DFT results

r²SCAN+rVV10 gives VS₂Br₂ [#2] a nearest neighbours (S–S) of 1.99 Å, a nearest neighbours (V–S) of 2.40 Å and a nearest neighbours (V–Br) of 2.62 Å.
DFT-r2SCAN gives YPdPtZn [#160] a nearest neighbours (Pt–Zn) of 2.59 Å, a nearest neighbours (Pd–Zn) of 2.63 Å and a nearest neighbours (Y–Pd) of 2.90 Å.
r²SCAN+rVV10 gives Na₃Bi₂MnSe₆ [#2] a nearest neighbours (Mn–Se) of 2.57 Å, a nearest neighbours (Bi–Se) of 2.87 Å and a nearest neighbours (Na–Se) of 2.88 Å.
DFT-r2SCAN predicts that NbAuAl₂ [#123] has a nearest neighbours (Au–Al) of 2.80 Å and a nearest neighbours (Nb–Al) of 2.80 Å.